First-principles data

Calculations on Ca₂Pt₇InP₃ (space group I4̄m2) with r2SCAN meta-GGA yield a ρλ product along the least favorable axis of 161 ×10⁻¹⁶ Ω m².

With r²SCAN and r²SCAN+rVV10, we obtain for NaInTe₂ (space group I4/mcm) a highest polar LO phonon frequency of 183 cm^-1.

Calculations on RbAl(SO₄)₂ (space group P3̄) with r2SCAN meta-GGA yield a theoretical density of 3.10 g cm⁻³, an E_hull (compound itself excluded from the hull) of -40 meV per atom and a crystal binding energy relative to isolated atoms of 4.81 eV/atom.

With r2SCAN meta-GGA, we obtain for the (001) facet of Ca₂FeNi₃Ge₄ (space group P4̄m2) (Ca-terminated, with Ge beneath) a work function φ of 2.61 eV.

With r2SCAN meta-GGA, we obtain for an oxygen monovacancy (V_O) in amorphous O-Ta (28.6 at.% Ta, balance O) (site-averaged, E_F − E_VBM = 0, O₂ molecules as the reservoir) (remark: the same calculation in HSE06 failed its lab check; a learned potential made the glass) a defect formation energy (q = +2) of -1.73 eV, a defect formation energy (q = +1) of 1.83 eV, a defect formation energy (q = 0) of 5.26 eV, a defect formation energy (q = -1) of 9.15 eV and a defect formation energy (q = -2) of 12.90 eV.

With r²SCAN with HSE06 band edges, we obtain for W on Sb's site in Ba3MgSb2O9 (space group P63/mmc) a (-/0) level relative to the valence band maximum of 4.42 eV.

With r2SCAN meta-GGA, we obtain for Bi2CuRhO6 (space group P21/c) a formation enthalpy of -1.02 eV/atom.

With MS0, we obtain for In₃GaSe₂S₂ (space group Pm) (remark: doubtful: it includes the strain energy of another functional's geometry) a formation enthalpy of -0.49 eV/atom.

Calculations on IrO₂ (100) [P4₂/mnm]/CdF₂ (110) [Fm3̄m] with r²SCAN+rVV10 (remark: this method failed a lab check: work of separation) yield a work of separation per unit area of 1.33 J/m2.

Calculations on a potassium dopant on a barium site (K_Ba) in LiBa₂ReN₄ (space group P2₁/m) (Wyckoff position 2e (0.69, 0.25, 0.42), at the chemical potential limit most favorable to the defect) with r²SCAN with HSE06 band edges (remark: further charges may be stable) yield a formation energy E_f of the defect with charge 0 for a Fermi level at the top of the valence band of 1.57 eV and a formation energy E_f of the defect with charge -1 for a Fermi level at the top of the valence band of 2.23 eV.

With r2SCAN meta-GGA, we obtain for Al₇P₆As (space group R3m) a lowest ω_opt(Γ) (< 0 if imaginary) of 54.07 cm^-1, a directionally averaged lattice thermal conductivity κ_L at 300 K of 58.13 W/(m K), a phonon thermal conductivity κ_ph in the plane normal to c at 300 K of 69.89 W/(m K), a c-axis phonon thermal conductivity κ_ph at T = 300 K of 34.62 W/(m K) and a direction-averaged lattice contribution to the thermal conductivity at 300 K with every element isotopically pure of 58.13 W/(m K).

With r²SCAN+rVV10 shifted to the HSE06 gap, we obtain for Ba3Ga2Se6 (space group C2/c) a refractive index n for 589 nm light polarised normal to (001) of 2.45, a refractive index along the b axis at 589 nm of 2.50 and a real part of the refractive index for E ∥ a at 589 nm of 2.53.

With r2SCAN meta-GGA, we obtain for Ti6HfAl (space group P-6m2) a formation enthalpy of -0.07 eV/atom.

Calculations on the (241̄) facet of Mo₁₅N₁₆ (space group Cm) with r2SCAN meta-GGA yield a specific surface energy of 2.24 J/m2.

Calculations on a sheet of Tl3Ga3Se4Te2 with r2SCAN meta-GGA yield a theoretical direct band gap of 0.794 eV.

With r²SCAN+U, we obtain for TiVO4 (space group Cm) a theoretical nonpolar reference bandgap of 0.63 eV.

With r²SCAN+rVV10, we obtain for Cs₂CdPdCl₆ (space group I4/mmm) a Bader partial charge averaged over Cs sites of 0.88 e, a Bader partial charge averaged over Cd sites of 1.19 e, a Bader partial charge averaged over Pd sites of 0.73 e and a Bader partial charge averaged over Cl sites of -0.61 e.

Calculations on Li2YScTe4 (space group P2/m) with r²SCAN+rVV10 yield an electron band mass of 0.55 mₑ.

With HSE06 + spin-orbit coupling, we obtain for positive charge carriers (holes) in ZrGe₂F₈ (space group C2/m) a Seebeck coefficient at 600 K and a carrier concentration of 1e+18 cm⁻³ of 774 μV K⁻¹, a Seebeck coefficient at 600 K and a carrier concentration of 1e+19 cm⁻³ of 576 μV K⁻¹, a Seebeck coefficient at 600 K and a carrier concentration of 1e+20 cm⁻³ of 378 μV K⁻¹ and a Seebeck coefficient at 600 K and a carrier concentration of 1e+21 cm⁻³ of 183 μV K⁻¹.

With DFT-LDA, we obtain for FeCo4Pt (space group F-43m) (on the lattice of NbCo4Pt) a total magnetic moment per atom of 1.66 Bohr magnetons per atom.

With BLYP, we obtain for Zr₂N (space group R3̄m) a cell volume per atom of 17.0 Å^3/atom.

Calculations on ZnBe₃Te₄ (space group P6₃mc) with HSE06 hybrid DFT yield a theoretical VBM–CBM gap of 2.50 eV.

With HSE06 + spin-orbit coupling, we obtain for Zr₂TlC MAX phase an intrinsic Seebeck coefficient along the a axis at 300 K of 6 μV K⁻¹, an intrinsic Seebeck coefficient along the a axis at 600 K of 10 μV K⁻¹, an intrinsic Seebeck coefficient along the a axis at 900 K of 14 μV K⁻¹, a thermopower S (undoped, c direction, 300 K) of 13 μV K⁻¹, a thermopower S (undoped, c direction, 600 K) of 5 μV K⁻¹ and a thermopower S (undoped, c direction, 900 K) of -5 μV K⁻¹.

With HSE06 hybrid DFT, we obtain for Ag2ZnSiSeS3 (space group P1) a formation enthalpy of -0.58 eV/atom.

Calculations on C₁₁H₁₀N₂ (space group P1̄) with r²SCAN+rVV10 yield a Bader partial charge averaged over C sites of 0.19 e, a Bader partial charge averaged over H sites of 0.07 e and a Bader partial charge averaged over N sites of -1.35 e.

Calculations on Tl2HgSiTe4 (space group I-42m) with ωB97X yield a theoretical VBM–CBM gap of 4.79 eV.

Calculations on a HfGe₂ (001) [Cmcm]/Nb₂O₅ (100) [C2/c] stack with r²SCAN+rVV10 with HSE06 band edges (remark: this method failed a lab check: a barrier's change between two metals on one substrate) yield an n-type SBH of 0.211 eV and a p-type SBH of 3.90 eV.

With r2SCAN meta-GGA, we obtain for LaPd₂Bi (space group P6₃/mmc) a formation enthalpy of -0.80 eV/atom.

With r2SCAN meta-GGA, we obtain for Hf₂ZrRu₅B₂ (space group P4/mbm) an unscreened Drude plasma energy of 3.45 eV, a smallest eigenvalue of the unscreened plasma frequency tensor of 3.12 eV, a lowest plasmon energy ħω_pl of 14.80 eV, a solar absorptance of an opaque sample of 48 %, a fraction of daylight transmitted by a 10-nm-thick film of 19 % and a hyperbolic window width of 0.00 eV.

Calculations on amorphous Si66Mg20Ge14 oxide with r²SCAN+rVV10 (remark: a learned potential made the glass; the cells have voids) yield a site-averaged Ge Born charge of 3.20 e, a site-averaged Mg Born charge of 2.01 e, a site-averaged O Born charge of -1.65 e and a site-averaged Si Born charge of 3.21 e.

With a fit to the RPA's screening (on r²SCAN's bands), we obtain for defect chalcopyrite ZnGa₂Se₄ a range-separation parameter of 1.22 Å⁻¹.

Calculations on La₅Rh₂Pd₂ (space group Cmce) with r2SCAN meta-GGA yield a La 5d contribution to N(E_F) in states per eV per La atom of 0.60, a La 4f contribution to N(E_F) in states per eV per La atom of 0.061, a Rh 4d contribution to N(E_F) in states per eV per Rh atom of 0.12 and a Pd 4d contribution to N(E_F) in states per eV per Pd atom of 0.077.